Computed values

Ga₂MgN₄Si in Pmn2₁ by r²SCAN+rVV10 -> energy of formation -1.05 eV/atom
KO₄STl in P2₁/m by r²SCAN -> energy of formation -1.69 eV/atom
Ge₃Rh₄SnY₂ in P4̄m2 by r²SCAN -> energy of formation -0.86 eV/atom
Nb₂S₄V in Pbcn by r²SCAN+rVV10 -> energy of formation -1.39 eV/atom
Ba2LaRu0.5Bi0.5O6 in P-1, random alloy by r²SCAN -> energy of formation -2.62 eV/atom
Ag₂LaO₄ in I4₁/a by r²SCAN -> energy of formation -1.49 eV/atom
Au₅Sb₂Sn₂ in C2/m by PBEsol -> energy of formation -0.03 eV/atom
As₃Ba₂Pt in Fmmm by r²SCAN+rVV10 -> energy of formation -1.03 eV/atom
MoN₄Ti₂Zr in R3m by LDA (remark: doubtful: it includes the strain energy of another functional's geometry) -> energy of formation -1.78 eV/atom
Rb2LiRhCl6 in P-3m1 by r²SCAN+rVV10 -> energy of formation -1.78 eV/atom
Rh₄Sc₃Y in R3̄m by r²SCAN -> energy of formation -1.00 eV/atom
Cd3Hg2S4Te in R3m by PBEsol -> energy of formation -0.41 eV/atom
MgS₂Sn in P3m1 by PBEsol -> energy of formation -0.87 eV/atom
Ti2PtLiIn2 in P-6m2 by rSCAN -> energy of formation -0.38 eV/atom
CCuLa₂Rh in P4/mmm by r²SCAN -> energy of formation -0.35 eV/atom
CdMg₂S₂Se₂Zn in C2 by r²SCAN+D3(BJ) -> energy of formation -1.21 eV/atom
Ge₃NbSiTi in C2 by HSE06 (remark: doubtful: it includes the strain energy of another functional's geometry) -> energy of formation -0.45 eV/atom
As₂CaP in P1̄ by r²SCAN+rVV10 -> energy of formation -0.69 eV/atom
SrMgAu5 in I-4m2 by PBEsol -> energy of formation -0.53 eV/atom
Au₄InMn₃ in I4/mmm by PBEsol (remark: not the ground state) -> energy of formation 0.00 eV/atom
MnMoN₂ in P6₃/mmc by r²SCAN (remark: not the ground state) -> energy of formation -0.61 eV/atom
ClF₅ in Cmc2₁ by r²SCAN -> energy of formation -0.67 eV/atom
Heusler GaNi₂V by r²SCAN -> energy of formation -0.30 eV/atom
hexagonal WSi2 in P6222 by r²SCAN -> energy of formation -0.24 eV/atom; vs measured: WSi2 (I4/mmm): formation enthalpy = -91.8 kJ/mol, or -0.317 eV/atom
AuLaRhSn₂ in P4/nmm by r²SCAN -> energy of formation -0.78 eV/atom
ordered KI₀.₂₅Br₀.₇₅ in Cmmm by r²SCAN+rVV10 -> energy of formation -1.90 eV/atom
Sr2Pd4Ga3Ge in P-4m2 by r²SCAN -> energy of formation -0.74 eV/atom
BaSr3Sn4O12 in Pm by r²SCAN -> energy of formation -2.47 eV/atom
S₃SrY₂ in P3̄m1 by SevenNet-l3i5 (machine-learned potential) -> energy of formation -2.03 eV/atom
rhombohedral Co₇Gd₂ by r²SCAN -> energy of formation -0.08 eV/atom
PdPtRb₄Se₄ in C2/m by r²SCAN -> energy of formation -1.06 eV/atom
Fe2Al2Si3 in P42 by r²SCAN -> energy of formation -0.17 eV/atom